Simulation summary

Formula & Space group & Functional & Result \\
\hline
Rb$_{7}$GdFe$_{6}$O$_{34}$P$_{8}$ & P$\bar{1}$ & r2SCAN+U and HSE06 & high-frequency dielectric constant 2.87; ε$_{0}$ − ε$_{∞}$ 8.85; refraction index 1.69; birefringence 0.051; sub-bandgap reflectance 0.066; electronic polarisability 75.8 Å³ per formula unit \\
scandium tungstate (Sc$_{2}$W$_{3}$O$_{12}$) & Pbcn & r2SCANh & high-frequency dielectric constant 2.89; wavenumber of the lowest optical phonon at the Γ point 31 cm⁻¹; highest Γ-point phonon frequency including LO–TO splitting 1049 cm⁻¹ \\
MnK$_{6}$S$_{4}$ & P6$_{3}$mc & HSE06 & high-frequency dielectric constant 3.25; refraction index 1.80; birefringence 0.014; sub-bandgap reflectance 0.082; electronic polarisability 32.4 Å³ per formula unit \\
Mn2FeReO6 & P21/c & PBEsol+U & high-frequency dielectric constant 11.3; refraction index 3.36; birefringence 0.689; sub-bandgap reflectance 0.293; electronic polarisability 19.9 Å³ per formula unit; highest polar LO phonon frequency 666 cm⁻¹ \\